First-principles data

InGa2Al2P5 (Imm2) | GFN1-xTB (tight binding) | unit cell volume 452.1 Å³ | number of atoms in the cell 20
hcp Co | LDA | unit cell volume 19.98 Å³ | number of atoms in the cell 2 | volume per atom 9.989 Å³
trigonal Bi2Se3 (P31c, No. 159) | GFN1-xTB (tight binding) | unit cell volume (20 atoms) 501.4 Å³
HfSnSe4 (P-4m2) | SevenNet-0 (machine-learned potential) | unit cell volume (6 atoms) 149.3 Å³